Simulation summary

EuPtGe2 (space group Immm) | PBE+U (remark: another spin order may be lower) | magnetic moment: 7.06 μB/formula unit
Li2ZrO3 (space group C2/c) | r²SCAN+rVV10 | magnetic moment: 0.00 μB/formula unit
TaMo7 (space group C2/m) | r²SCAN | magnetic moment: 0.00 μB/formula unit
Os2Si (space group Fm-3m) | r²SCAN | magnetic moment: 0.00 μB/formula unit
Na2BaFeV2O8 (space group P-3m1) | r²SCAN | magnetic moment: 4.00 μB/formula unit
Pr2WC2 (space group P42/mnm, #136) | r²SCAN (remark: 4f moments left out) | magnetic moment: 0.00 μB/formula unit
CuNbO4 (space group Pbcm, #57) | r²SCAN | magnetic moment: 0.00 μB/formula unit
PbCl3 (space group R-3, #148) | GGA-PBE | magnetic moment: 0.00 μB/formula unit
NpMgGe (space group P4/nmm, #129) | GGA-PBE | magnetic moment: 4.94 μB/formula unit
Mn2Pb (space group P63/mmc) | GGA-PBEsol (remark: another spin order may be lower) | magnetic moment: 6.15 μB/formula unit
Co15Ru15In2Al28 (space group P4/mmm, #123) | r²SCAN | magnetic moment: 0.00 μB/formula unit
AgTa2O6 (space group Pbcn, #60) | r²SCAN | magnetic moment: 0.00 μB/formula unit
Sr3YScAs4 (space group Cmc21, #36) | r²SCAN | magnetic moment: 0.00 μB/formula unit
Fe4CoPtNi2 (space group P4mm) | GGA-PBE (remark: another spin order may be lower) | magnetic moment: 14.66 μB/formula unit
Co2Rh4Ni5 (space group P-1, #2) | DFT-LDA (remark: another spin order may be lower) | magnetic moment: 6.69 μB/formula unit
ZrFeZn2 (space group Cmcm, #63) | r²SCAN | magnetic moment: 0.00 μB/formula unit